When ordered ZnSe0.875S0.125 (F-43m) is calculated with r²SCAN, the electron polaron coupling constant α is 0.399, the E_b (electron polaron) is 13 meV, the electron polaron mass is 0.15 m_e, the hole Fröhlich coupling constant is 0.875, the hole polaron binding energy is 28 meV and the polaron-renormalized hole effective mass is 0.83 m_e.

When Sr2AsH (P21/c) is calculated with r2SCAN+rVV10 shifted to the HSE06 gap, the n(0) is 2.49, the high-frequency dielectric constant is 6.21, the refractive index at a wavelength of 589 nm is 2.86, the optical anisotropy Δn in the long-wavelength limit is 0.032, the birefringence Δn at 589 nm is 0.101 and the photon energy at which the direct absorption coefficient reaches 1 μm⁻¹ is 2.35 eV.

When n-type carriers in beta-NaVO3 (Pnma) is calculated with r2SCAN+SOC (remark: The electrons are so heavy that they may hop rather than move in bands, which the calculation assumes), the Seebeck coefficient S at T = 300 K and doping concentration 1e+18 cm⁻³ is -793 μV/K, the Seebeck coefficient S at T = 300 K and doping concentration 1e+19 cm⁻³ is -595 μV/K, the Seebeck coefficient S at T = 300 K and doping concentration 1e+20 cm⁻³ is -398 μV/K and the Seebeck coefficient S at T = 300 K and doping concentration 1e+21 cm⁻³ is -209 μV/K.

We ran r²SCAN on TaW5Mo6 (Immm) and found that its interband contribution to ε_2 at 0.5 eV is 35, its interband contribution to ε_2 at 0.75 eV is 29, its interband contribution to ε_2 at 1 eV is 32, its interband contribution to ε_2 at 1.25 eV is 31, its interband contribution to ε_2 at 1.5 eV is 31 and its interband contribution to ε_2 at 2 eV is 22.

We ran GGA-PBEsol on MnFePtNi (Pmmm) and found that its average volume per atom is 12 Å³/atom.

We ran r2SCAN+U on MgMn4O8 (R-3m) and found that its hole effective mass in the ab plane is 4.5 m_e and its m*_h,∥c is 1.5 m_e.

We ran r2SCAN+rVV10 shifted to the HSE06 gap on CuSb2Xe2F16 (P21/c) and found that its optical absorption coefficient for vertical transitions at a wavelength of 589 nm is 0.00 per μm and its ideal solar cell efficiency for a 0.5 μm thick absorber with direct absorption only is 0.0 %.

We ran r²SCAN on In14SnBi (P4/mmm) and found that its N(E_F) with SOC is 0.44 per eV per atom.

We ran r²SCAN on weberite-type Gd3NbO7 (C2221) and found that its electron occupation of the 2p subshell per oxygen atom is 4.9 and its O 2p-band center vs. VBM (occupied states) is -2.11 eV.

When IrAsP (P21/c) is calculated with r²SCAN, the effective longitudinal optical phonon frequency is 37 meV.

We ran HSE06+D3 on Hg4TeS3 (Pmn21) and found that its theoretical band gap is 0.3 eV.

We ran r2SCAN+rVV10 on ordered Cs0.5Rb1.5AgBi (Pm) and found that its shortest Ag–Bi bond length is 2.77 Å, its shortest Rb–Bi bond length is 3.75 Å, its minimum Rb–Rb interatomic distance is 3.81 Å and its shortest Cs–Rb bond length is 3.82 Å.

When Cu5Sn (C2/m) is calculated with r²SCAN, the density of electronic states at ε_F is 0.28 per eV per atom.

We ran SevenNet-l3i5 (machine-learned potential) on Ca3Ta2O3Se4 (P63) (remark: without LO-TO splitting) and found that its top zone-centre optical mode is 747 cm⁻¹.

We ran r²SCAN on the (100) surface of Nd2NCl3 (Pbcn) (ending in Cl over Nd, from the bulk band edges) (remark: 4f levels left out) and found that its surface ionization energy is 6.9 eV.

We ran r²SCAN on SrBiO(AsO4) (P-1) and found that its maximum polar LO phonon wavenumber is 875 cm⁻¹.

We ran r²SCAN on La2Rh4AlSi3 (P-4m2) and found that its density of electronic states at ε_F is 0.70 per eV per atom.

We ran r²SCAN on KBaAsO4 (Pnma) and found that its percentage change in lattice constant a for a volume change of 1% is 0.36, its percent change in lattice parameter b per 1% change in volume is 0.36 and its percent change in lattice parameter c per 1% change in volume is 0.28.

When amorphous Ge20Sb20Sn13S47 is calculated with r2SCAN with HSE06's shift (remark: a learned potential made the glass), the refractive index (1550 nm) is 3.493.

We ran r2SCAN+rVV10 shifted to the HSE06 gap on CsGdMnSe3 (Cmcm) and found that its refractive index at 589 nm for light polarized along a is 2.45, its refractive index at 589 nm for light polarized along b is 2.25 and its RI at 589 nm (along c) is 2.49.

When CsLiMnS2 (I-4m2) is calculated with r²SCAN, the antiferromagnetic transition temperature is 200 K, the MFA critical temperature T_c is 477 K, the Curie–Weiss temperature is -457 K, the total magnon bandwidth W_mag is 52 meV, the spin-wave velocity along the fastest direction is 23 km s⁻¹ and the minimum spin-wave velocity is 1.1 km s⁻¹.

When titanite (CaTiSiO5) (C2/c) is calculated with r²SCAN, the valence-band hole effective mass at an angle of 4° to the reciprocal axis a* is 1.8 m_e, the m* of holes at 4° from the c-axis is 3.8 m_e and the m_h* along b is 9.2 m_e.

We ran r²SCAN on ordered Ba0.5Ca0.5MgIn (P-3m1) and found that its interband contribution to ε_2 at 0.5 eV is 28, its interband contribution to ε_2 at 0.75 eV is 35, its interband contribution to ε_2 at 1 eV is 31, its interband contribution to ε_2 at 1.25 eV is 19, its interband contribution to ε_2 at 1.5 eV is 16 and its interband contribution to ε_2 at 2 eV is 16.

We ran r2SCAN+rVV10 on TaRhCuNi3 (R3m) and found that its electronic density of states near the Fermi level (within about 0.4 eV) is 0.895 states/eV per atom and its enthalpy of mixing ΔH_mix from the F-43m end members TaRhNi4 and TaRhCu4 is 9.892 meV per atom.

We ran r²SCAN on Hf3TiC4 (Pm-3m) and found that its shortest Hf–C bond length is 2.29 Å and its shortest Ti–C bond length is 2.29 Å.

When As2Se3 (phase not stated) is measured, the electronic permittivity is 10.5 (along a, 300 K). We ran r2SCAN+rVV10 and r2SCAN on As2Se3 (C2/m) and found that its frequency of the most intense Raman mode is 159 cm⁻¹, its area fraction of the most intense Raman line in per cent is 43, its Raman scattering efficiency of the most intense mode is 260000 ×10⁻⁹ per cm per sr, its total Raman scattering efficiency S is 600000 ×10⁻⁹ per cm per sr and its average ion-clamped dielectric constant is 17.48.

We ran r2SCAN+U on ordered Sr0.75Ca0.25FeO3 (Amm2) and found that its iron site moment is 3.48 μ_B.

When Eu incorporated on the Cd sublattice in CdGaPS (R3m) (in the growth environment that most promotes this defect) is calculated with r2SCAN with HSE06 band edges, the ΔH_f (E_F = E_VBM + E_g/2) is 1.77 eV.

We ran r²SCAN on Li3ReH8 (I-42m) and found that its Re-site V_zz is 15.9 ×10²¹ V/m², its EFG asymmetry parameter η at the Re site is 0.00, its Re quadrupolar coupling constant C_Q (absolute value) is 748 MHz and its highest Re NQR frequency is 224 MHz.

We ran r²SCAN on LaZrF7 (P21) and found that its La-projected ⟨ω_ph⟩ is 146 cm⁻¹, its Zr-projected ⟨ω_ph⟩ is 246 cm⁻¹ and its F-projected ⟨ω_ph⟩ is 256 cm⁻¹.

We ran HSE12s on Ba2CuPd3Zn4 (C222) and found that its average volume per atom is 22 Å³/atom.

When CuGaCl4 (P-42c) is calculated with r²SCAN, the Cl 3p-band center vs. VBM (occupied states) is -3.98 eV.